First-principles data

DFT-r2SCAN predicts that Mg8Ag6In (#148) has an average partial charge on magnesium by Bader partitioning of 1.46 e, an average partial charge on silver by Bader partitioning of -1.95 e and an average partial charge on indium by Bader partitioning of 0.04 e. DFT-r2SCAN predicts that Ca3LaCr2Ti2O12 (#6) has a bulk modulus of 195 GPa. DFT (LDA) gives tantalum diboride (#194) a near-Fermi-level density of states (DOS, window half-width ≈ 0.4 eV) of 0.105 states/eV per atom. DFT-PBEsol gives substitutional Al on the Nb site (AlNb) (7-fold site) in Nb5Se4 (#87) (substituted fraction x = 1/15) a ΔE_sub of 1.40 eV. DFT-r2SCAN gives Sr3Rh7P2 (#166) an elastic tensor component C11 of 171 GPa, an elastic tensor component C12 of 51.6 GPa, an elastic tensor component C13 of 80.4 GPa, an elastic tensor component C33 of 218 GPa, an elastic tensor component C44 of 37.0 GPa and an elastic tensor component C14 of 5.7 GPa. DFT-r2SCAN predicts that Sc3Rh4Cu (#166) has a bulk modulus of 158 GPa. r2SCAN+U gives TlV4O10 (#2) an elastic tensor component C11 of 162 GPa, an elastic tensor component C12 of 89.5 GPa, an elastic tensor component C13 of 34.2 GPa, an elastic tensor component C22 of 224 GPa, an elastic tensor component C23 of 39.0 GPa and an elastic tensor component C33 of 47.3 GPa. r2SCAN on a learned potential's paths predicts that Ba interstitial migration in Ba3SrTa2O9 (#194) (ion charge: 2, path: the easiest that leads in all three directions) has a 3D migration barrier of 0.54 eV. DFT-HSE06 gives Ba2MnTeO6 (#225) (+0.75% (001) biaxial strain) (remark: not the ground state) a net magnetic moment μ of 0.50 μ_B/atom. DFT-r2SCAN gives TlHF2 (I4/mcm) a shortest H–F bond length of 1.14 Å and a shortest Tl–F bond length of 2.89 Å. DFT-r2SCAN predicts that a (100)-oriented BiMnSnO6 surface (#102) (O termination above 2 O, BiMnSn, 2 O, O, O and 2 O, from the bulk band edges) has a surface ionisation energy of 6.35 eV. SCAN predicts that NiGe2P3 (Cm) (on the lattice of NiSi2P3) has a near-Fermi-level density of states (DOS, window half-width ≈ 0.4 eV) of 0.237 states/eV per atom.